First-principles data

Formula; Space group; Theory; Result
ZnTe; F-43m; revTPSS; unit cell volume (8 atoms) 228.1 Å³
O4Sr3V; P2/c; r²SCAN; "conventional cell volume 240.7 Å³; number of atoms in the cell 16"